DFT results

We ran r²SCAN on Al5CuNiSr (space group Imm2) and found that its intraband plasma frequency is 5.14 eV, its Fermi-surface rms average of v_F is 8.33 ×10⁵ m/s, its ρ_0λ product is 16.1 ×10⁻¹⁶ Ω m², its minimum plasma frequency is 4.61 eV, its Drude plasma energy (maximum over directions) is 5.80 eV and its resistivity × MFP along the best axis is 13.2 ×10⁻¹⁶ Ω m².

When AlBa4As4 (space group P42/nmc) is calculated with r2SCAN+rVV10, the intraband plasma frequency is 1.68 eV, the Fermi-surface rms average of v_F is 1.95 ×10⁵ m/s, the ρ_0λ product is 35.4 ×10⁻¹⁶ Ω m², the minimum plasma frequency is 1.64 eV, the Drude plasma energy (maximum over directions) is 1.70 eV and the resistivity × MFP along the best axis is 35.0 ×10⁻¹⁶ Ω m².

When TaRhSi (space group Pnma) is calculated with r²SCAN, the intraband plasma frequency is 1.73 eV, the Fermi-surface rms average of v_F is 3.09 ×10⁵ m/s, the ρ_0λ product is 53.3 ×10⁻¹⁶ Ω m², the minimum plasma frequency is 1.59 eV, the Drude plasma energy (maximum over directions) is 1.95 eV and the resistivity × MFP along the best axis is 43.0 ×10⁻¹⁶ Ω m².

When Ir4LaGe6 (space group I-42m) is calculated with r²SCAN, the intraband plasma frequency is 2.87 eV, the Fermi-surface rms average of v_F is 5.52 ×10⁵ m/s, the ρ_0λ product is 34.3 ×10⁻¹⁶ Ω m², the minimum plasma frequency is 0.58 eV, the Drude plasma energy (maximum over directions) is 3.48 eV and the resistivity × MFP along the best axis is 23.2 ×10⁻¹⁶ Ω m².

When A15 Ta3Ge (space group Pm-3n) is calculated with r²SCAN, the intraband plasma frequency is 4.22 eV, the Fermi-surface rms average of v_F is 2.97 ×10⁵ m/s and the ρ_0λ product is 9.58 ×10⁻¹⁶ Ω m².

When Ni4La2Si3P (space group P4mm) is calculated with r²SCAN, the intraband plasma frequency is 4.24 eV, the Fermi-surface rms average of v_F is 4.39 ×10⁵ m/s, the ρ_0λ product is 13.0 ×10⁻¹⁶ Ω m², the minimum plasma frequency is 3.84 eV, the Drude plasma energy (maximum over directions) is 4.94 eV and the resistivity × MFP along the best axis is 11.5 ×10⁻¹⁶ Ω m².

When Ga3FeTi2 (space group P63/mmc) is calculated with r²SCAN, the intraband plasma frequency is 2.14 eV, the Fermi-surface rms average of v_F is 2.00 ×10⁵ m/s, the ρ_0λ product is 23.1 ×10⁻¹⁶ Ω m², the minimum plasma frequency is 1.84 eV, the Drude plasma energy (maximum over directions) is 2.65 eV and the resistivity × MFP along the best axis is 14.5 ×10⁻¹⁶ Ω m².

We ran r²SCAN on Sr4Ni (space group Pm-3m) and found that its intraband plasma frequency is 2.97 eV, its Fermi-surface rms average of v_F is 4.47 ×10⁵ m/s and its ρ_0λ product is 26.8 ×10⁻¹⁶ Ω m².

When HfZrCN (space group R3m) is calculated with r²SCAN, the intraband plasma frequency is 6.54 eV, the Fermi-surface rms average of v_F is 9.16 ×10⁵ m/s, the ρ_0λ product is 10.9 ×10⁻¹⁶ Ω m², the minimum plasma frequency is 6.41 eV, the Drude plasma energy (maximum over directions) is 6.61 eV and the resistivity × MFP along the best axis is 10.8 ×10⁻¹⁶ Ω m².

When Zr6CBi (space group R-3) is calculated with r²SCAN, the intraband plasma frequency is 2.28 eV, the Fermi-surface rms average of v_F is 3.25 ×10⁵ m/s, the ρ_0λ product is 32.4 ×10⁻¹⁶ Ω m², the minimum plasma frequency is 2.17 eV, the Drude plasma energy (maximum over directions) is 2.48 eV and the resistivity × MFP along the best axis is 27.0 ×10⁻¹⁶ Ω m².

We ran r²SCAN on Sn3Pd3Mg (space group R-3) and found that its intraband plasma frequency is 4.79 eV, its Fermi-surface rms average of v_F is 8.30 ×10⁵ m/s, its ρ_0λ product is 18.6 ×10⁻¹⁶ Ω m², its minimum plasma frequency is 4.44 eV, its Drude plasma energy (maximum over directions) is 5.43 eV and its resistivity × MFP along the best axis is 14.3 ×10⁻¹⁶ Ω m².

When Co2Y3Ge4 (space group C2/m) is calculated with r²SCAN, the intraband plasma frequency is 2.13 eV, the Fermi-surface rms average of v_F is 2.68 ×10⁵ m/s, the ρ_0λ product is 31.8 ×10⁻¹⁶ Ω m², the minimum plasma frequency is 1.67 eV, the Drude plasma energy (maximum over directions) is 2.49 eV and the resistivity × MFP along the best axis is 24.6 ×10⁻¹⁶ Ω m².